| compound | space group | system | functional | remark | result |
|---|---|---|---|---|---|
| YPd$_6$Cu$_6$ | Immm, No. 71 | - | r2SCAN | - | bandwidth of hyperbolic dispersion 0.00 eV; avg. Im ε$_{inter}$ for λ from 800 to 2500 nm 31 |
| MgHfMn$_2$ | P1, No. 1 | - | r2SCAN | the magnetic order is undecided | max. atomic moment 3.60 μB; magnetisation μ$_{0M}$ 0.03 T; magnitude of the spin polarisation of the Fermi-level density of states 5 %; energy change from FM to the most stable non-FM ordering -133 meV per magnetic atom |
| TlMnCrO$_6$ | C2, No. 5 | - | r2SCAN+U | - | magnitude of m$_s$(Mn) with SOC 2.58 μB; magnitude of m$_s$(Cr) with SOC 1.20 μB; net spin magnetisation including spin-orbit coupling 4.00 μB per formula unit |
| niobium(II) sulfide (NbS) | P$\bar{6}$m2, No. 187 | +2% isotropic strain within the (10$\bar{1}$0) plane | PBEsol | - | lowest zone-center optical phonon frequency (negative if imaginary) 343.6 cm-1 |
| Rb3Ca2US6 | No. 12 | - | r2SCAN+rVV10 | - | electron effective mass at 16° from the a axis 5.8 m_e; b-axis electron effective mass 7.0 m_e; electron effective mass along a direction 16° from the reciprocal axis c* 11 m_e |
| Ti$_6$AuSb | Pm$\bar{3}$, No. 200 | - | r2SCAN | metallic, and in good metals electrons carry most of the heat | bulk/shear modulus ratio 1.71; longitudinal sound velocity 5.56 km/s; transverse speed of sound 3.19 km/s; average elastic wave velocity v$_m$ 3.54 km/s; characteristic Debye temperature Θ 410 K; amorphous limit of the lattice thermal conductivity 1.0 W/(m K) |
| Ta7Ir | Pm-3 | - | r2SCAN | metallic, and in good metals electrons carry most of the heat | κ$_{el}$ at 300 K from the Wiedemann–Franz relation 14 W/(m K); bulk/shear modulus ratio 2.36; longitudinal sound velocity 4.57 km/s; transverse speed of sound 2.38 km/s; average elastic wave velocity v$_m$ 2.66 km/s; characteristic Debye temperature Θ 304 K; amorphous limit of the lattice thermal conductivity 0.77 W/(m K) |
| Ac$_2$AsH$_2$I | P$\bar{3}$m1, No. 164 | - | r2SCAN | - | m*$_{DOS}$ (electrons) 2.1 m_e; effective density of states for electrons at T = 300 K 7.4e+19 cm⁻³; splitting between the lowest and second-lowest conduction bands 0.60 eV; effective mass of holes 0.52 m_e; density-of-states mass m$_d$* for holes 1.3 m_e; 300 K effective density of valence-band states N$_V$ 3.6e+19 cm⁻³ |
| TaRh | P4/mmm | - | PBEsol | without LO-TO splitting | highest-frequency Γ mode without LO–TO splitting 200 cm-1 |
| B$_3$PAsSb | P3m1, No. 156 | biaxially strained by -2.25% in the (0001) plane, cell otherwise fixed | PBEsol | - | lowest zone-center optical phonon frequency (negative if imaginary) 101.6 cm-1 |
| MgCo2V2O8 | C2/m | - | r2SCAN+U | - | NN V–O separation 1.70 Å; NN Mg–O separation 2.04 Å; NN Co–O separation 2.06 Å |
| Hg$_3$ZnSe$_4$ | R3m, No. 160 | +1% isotropic strain within the (11$\bar{2}$0) plane | MACE-MPA-0 (machine-learned potential) | - | lowest zone-center optical phonon frequency (negative if imaginary) 19.83 cm-1 |
| Ag$_2$V$_3$SbS$_6$ | Amm2, No. 38 | - | r2SCAN | - | ⟨V$_{Bader}$⟩(Ag) 20.6 Å^3; ⟨V$_{Bader}$⟩(V) 8.9 Å^3; ⟨V$_{Bader}$⟩(Sb) 27.3 Å^3; ⟨V$_{Bader}$⟩(S) 19.6 Å^3 |
| Ga$_2$Al$_2$P$_3$Sb | C2, No. 5 | - | PET-OMAD-S (machine-learned potential) | - | formation energy from the elements -0.36 eV atom⁻¹ |
| InSiTe$_3$ | P$\bar{3}$1m, No. 162 | -1.6% uniaxial strain parallel to [1$\bar{1}$00] | rVV10 | - | lowest zone-center optical phonon frequency (negative if imaginary) 26.72 cm-1 |
| NaAgS | Cmme, No. 67 | - | PBEsol | - | formation energy from the elements -0.58 eV atom⁻¹ |
| Sr3Pt4Ga4 | I-43m | - | r2SCAN | - | per-atom electron population of the occupied Pt(5d) states 9.1; E$_F$-referenced center of mass of the occupied Pt 5d partial DOS -3.42 eV; per-atom electron population of the occupied Ga(4s) states 1.4; E$_F$-referenced center of mass of the occupied Ga 4s partial DOS -6.47 eV; per-atom electron population of the occupied Ga(4p) states 2.5; E$_F$-referenced center of mass of the occupied Ga 4p partial DOS -2.73 eV |
| Hf$_3$TiIr$_4$ | Imm2, No. 44 | -1.5% isotropic strain within the (100) plane | r2SCAN | - | lowest zone-center optical phonon frequency (negative if imaginary) 54.67 cm-1 |
| Sc3InS6 | R3 | Sn on In's site, in the growth that favours it most | r2SCAN with HSE06 band edges | - | defect formation enthalpy with the Fermi energy at midgap 0.07 eV |
| CdSnSbP | Cc, No. 9 | P-site O | r2SCAN+rVV10 with HSE06 band edges | further charges may be stable | trap level E$_t$ − E$_v$ (+/-) 0.33 eV; trap depth E$_c$ − E$_t$ (+/-) 0.26 eV |
| In$_7$S$_{10}$ | R32, No. 155 | - | r2SCAN+rVV10 | - | per-atom electron population of the occupied In(5s) states 1.0; normalized first moment of the occupied In 5s projected density of states about the VBM -5.87 eV; per-atom electron population of the occupied In(5p) states 1.5; per-atom electron population of the occupied S(3p) states 4.6; normalized first moment of the occupied S 3p projected density of states about the VBM -2.16 eV |
| Ti6RhZn5 | Immm | - | r2SCAN | - | modulus of rigidity (G) 47.0 GPa; E 125 GPa; Poisson's ratio (μ) 0.33; calculated density 6.52 g/cm3; bulk modulus B 126 GPa; universal elastic anisotropy index 3.6 |
| Ca$_6$HfO$_8$ | Fm$\bar{3}$m, No. 225 | O-site N, 24e position (0.22, 0, 0), grown under conditions most conducive to this defect | r2SCAN with HSE06 band edges | - | defect formation enthalpy with the Fermi energy at midgap 1.83 eV |
| BaSb$_2$Se$_4$ | P2$_1$/c, No. 14 | Sb-site Co, Wyckoff 4e, x = 0.4, y = 0.03, z = 0.59 | r2SCAN+rVV10 with HSE06 band edges | - | E$_{ZPL}$ (electron capture, initial charge 0) 1.31 eV; relaxation energy for electron capture in charge state 0 0.62 eV; ⟨ħω⟩ (e⁻ capture, initial q = 0) 15 meV; Huang–Rhys factor (lower bound) for electron capture in the 0 charge state 41.4; classical activation energy for non-radiative electron capture by a centre of charge 0 0.19 eV; PL peak position for radiative electron capture by the 0 charge state 0.69 eV |
| FeNiP$_6$ | C2/m, No. 12 | - | r2SCAN with spin-orbit coupling | - | signed inversion gap at the r2SCAN level (positive if normal, negative if inverted) -0.55 eV |
| SrV$_2$F$_{12}$ | C2/c, No. 15 | - | a learned potential, on a structure that the potential relaxed and DFT didn't | - | volume of the MLFF-optimized structure without DFT optimization 13.30 A^3/atom; MLFF formation energy E$_{form}$ of the MLFF-optimised structure without DFT re-optimisation -2.962 eV atom⁻¹; MLP-predicted formation energy with respect to competing phases for a structure relaxed by the MLP only, without DFT 12 meV atom⁻¹ |
| CeCdAsO | P4/nmm | - | r2SCAN | - | modulus of rigidity (G) 35.6 GPa; E 90.7 GPa; Poisson's ratio (μ) 0.27; calculated density 7.02 g/cm3; bulk modulus B 65.8 GPa; universal elastic anisotropy index 0.52 |
| Dy$_2$TiO$_5$ | Pnma, No. 62 | - | r2SCAN | without LO-TO splitting | highest-frequency Γ mode without LO–TO splitting 862 cm-1 |
| AuIn | P6$_3$/mmc, No. 194 | - | OFR2 | - | electronic density of states near the Fermi level (within about 0.2 eV) 0.422 states/eV per atom; ⟨v$_F$⟩ 10.30 10⁵ m/s |
| Cd$_2$ZnTe$_3$ | Cc, No. 9 | - | HSE06+SOC | - | intrinsic Seebeck coefficient at 900 K -520 μV/K |
| nickel digermanide (NiGe$_2$) | C2/m, No. 12 | - | r2SCAN | - | (ρλ)_max (worst transport axis) 28.8 ×10⁻¹⁶ Ω m² |
| glassy 61.3TiO$_2$–31.2SiO$_2$–7.5Ta$_2$O$_5$ (mol%) | - | - | r2SCAN+rVV10 | a learned potential made the glass | mean Born effective charge of oxygen -2.27 e; mean Born effective charge of silicon 3.90 e; mean Born effective charge of tantalum 6.01 e; mean Born effective charge of titanium 4.77 e |